Q: What does r2SCAN give for K8CmO6 in R-3?
A: The unit cell volume (hexagonal axes, 45 atoms) is 840.6 Å³ and the volume per atom is 18.68 Å³.

Q: What does PET-OMAD-S (machine-learned potential) give for ZrMo5N6 in C2/m?
A: The cell volume (Z = 2) is 243.3 Å³.

Q: What does r²SCAN+rVV10 give for xenon (Xe) in Fmmm?
A: The volume of the unit cell (8 atoms) is 510.6 Å³ and the volume per atom is 63.83 Å³.

Task: estimate the HSE06 result for Tl2PbBr4 in C2/m.
Answer: unit cell volume (14 atoms) 534.9 Å³ and volume per atom 38.20 Å³

Q: What does rev-vdW-DF2 give for WReSeTe3 in P3m1?
A: The cell volume V (Z = 1) is 146.2 Å³.

Q: What does PBEsol give for AuCu3-type ScIn3 in Pm-3m?
A: The cell volume V is 88.12 Å³, the number of atoms in the cell is 4 and the volume per atom is 22.03 Å³.

Q: What does SCAN+rVV10 give for TiSnS3Te in P3m1?
A: The volume of the unit cell (6 atoms) is 139.5 Å³ and the volume per atom is 23.25 Å³.

Task: estimate the LDA result for Bi3Te2Se in P3m1.
Answer: volume of the unit cell 376.6 Å³ and number of formula units Z 2